Simulation summary

## RuInO4 in #14
r²SCAN results
maximum magnetic moment on an individual atom: 1.43 μ_B
magnetisation μ0M: 0.00 T
FM stabilisation energy against the most favourable competing order: -129 meV per magnetic atom